r²SCAN+U gives Zn2CoF6 [R3] an average on-site plus induced spin moment μs per Co of 3 μ_B.
r²SCAN gives Mg4CuAu3 [R-3m] a D(EF) of 0.28 per eV per atom.
sX-LDA gives Zn4LaMg8 [#12] an electronic DOS in a window of about ±0.4 eV centered on the Fermi energy of 0.325 states/eV per atom.
r²SCAN predicts that CePbBa2O6 [#14] has a shortest Pb–O bond length of 2.18 angstrom, a shortest Ce–O bond length of 2.23 angstrom and a shortest Ba–O bond length of 2.72 angstrom.
PET-OMat-S (machine-learned potential) predicts that IrGeP [#31] has a mean atomic volume of 16.3 A^3/atom.
r²SCAN predicts that Cu2SrS2 [#62] has a conduction-band Fröhlich electron–phonon coupling constant of 0.732, an electron polaron binding energy of 21 meV, a m*_pol (electron) of 0.30 m_0, an αh of 1.35, a hole polaron stabilization energy of 39 meV and a hole polaron effective mass of 1.0 m_0.
r²SCAN gives LaIr4Sn6 [I-42m] an occupation n_5s per Sn atom of 1.4, a barycentre of the filled part of the Sn 5s band referenced to the Fermi energy of -8.39 eV, an occupation n_5p per Sn atom of 2.6 and a barycentre of the filled part of the Sn 5p band referenced to the Fermi energy of -4.03 eV.
r²SCAN gives BaGeRuO6 [P312] an energy separation to the next valence band of the same spin of 0.20 eV.